Simulation summary

When CdZn4S5 in I-4 is calculated with HSE06+D3, the unit-cell volume is 403.4 Å³ and the number of formula units Z is 2.